First-principles data

Crystal; Symmetry; System; experiment; Theory; Remark; Electronic specific-heat coefficient γ [mJ/(mol K²)]
TiInSb; P4/nmm; -; -; PBEsol+DMFT; -; 9.006
Ni₂SiSe₄; Fd-3m; -; -; PBEsol+DMFT; -; 19.026
CrV₃C₂N₂; P-6m2; -; -; PBEsol+DMFT; -; 24.472
BaCo2Sb2; I4/mmm; -; -; PBEsol+DMFT; -; 30.675
Ti₃MoAlCo; Amm2; -; -; PBEsol+DMFT; -; 11.070
Hf2Ta3VC6; P3m1; -; -; PBEsol+DMFT; -; 8.33
Rh₂CoSe₆(110) slab; C2/m; 3.6 Å film; -; PBEsol+DMFT; -; 16.218
Ni₃PdZn₄As₄; P-43m; -; -; PBEsol+DMFT; -; 10.32
La₃PdNi₂; P4/mmm; -; -; PBEsol+DMFT; -; 15.024
Co₃PtPd(11-20) slab; R3m; 5.3 Å film; -; PBEsol+DMFT; -; 146.55
VHf₂SeS₅; Cm; at 3 GPa; -; PBEsol+DMFT; -; 36.540
HfTi₂B₆; P6/mmm; -; -; PBEsol+DMFT; -; 2.502
SnMoS₄; Amm2; -; -; PBEsol+DMFT; -; 5.256
CaLaFe4Ge4; P4/mmm; -; -; PBEsol+DMFT; -; 120.8
IrCo₄Ni₃; P3m1; -; -; PBEsol+DMFT; -; 96.24
LaScPd₂InGa; Cm; -; -; PBEsol+DMFT; -; 12.576
Ti₂WCr₃; P4/mmm; -; -; PBEsol+DMFT; -; 36.570
D019 Fe₃Ga; -; -1% biaxial strain in the (0001) plane; -; PBEsol+DMFT; -; 76.96
VWGe₄; C2/m; -; -; PBEsol+DMFT; -; 6.570
NbWO4; Cmmm; -; -; PBEsol+DMFT; -; 7.440
SrCo₂PAs(100) slab; I4mm; 5.7 Å film; -; PBEsol+DMFT; -; 22.130
HfZrTi₂N₄; R-3m; -; -; PBEsol+DMFT; -; 8.056
FeIrNi; I4mm; -; -; PBEsol+DMFT; -; 31.86
Pt₄NiCu₅; C2/m; -; -; PBEsol+DMFT; -; 29.27
Ti₂SiGe; Pmc2₁; 1 + 1 superlattice; -; PBEsol+DMFT; -; 2.516
Co4Sb4TeS3; P1; -; -; PBEsol+DMFT; -; 5.95
Co₂AuSn₄; R-3m; at 2.5 GPa; -; PBEsol+DMFT; -; 10.031
Fe3As; Pm-3m; (111) surface, 6.2 Å film; -; PBEsol+DMFT; -; 148.00
D019 TiCo₃(0001) slab; -; 8.2 Å film; -; PBEsol+DMFT; -; 32.096
ZrNi₂Al; P6₃/mmc; -; ZrNi2Al (Heusler, Fm-3m): Sommerfeld coefficient 13.668 mJ/(mol K²); PBEsol+DMFT; -; 8.024
TaNb₂Cr₂Mo; Cmmm; -2.4% biaxial strain in the (010) plane; -; PBEsol+DMFT; -; 12.120
Fe₃TlGe₂; P6/mmm; -; -; PBEsol+DMFT; not the ground state; 117.12